CoFe2Mn (space group I4/mmm) / r²SCAN / shear modulus: 85 GPa / Young's modulus: 216 GPa
wurtzite AlN, beryllium-boron pair (Be_Al–B_Al) / PBE0 (remark: the host may rearrange around B_Al–Be_Al(+1)) / transition level above valence band (+1/0): 0.65 eV
amorphous Ni82P18 / r²SCAN (remark: a learned potential made the glass; this method failed its lab check) / vibrational thermal conductivity at 300 K: 0.92 W/(m K)
Cs4OBr2 (space group I4/mmm) / r2SCAN+rVV10 shifted to the HSE06 gap / calculated onset above band gap: 1.80 eV / onset of direct absorption at 10 per μm: 5.98 eV / direct absorption at 589 nm: 0.050 per μm / efficiency of an ideal solar cell 0.5 μm thick by direct absorption: 4.1 %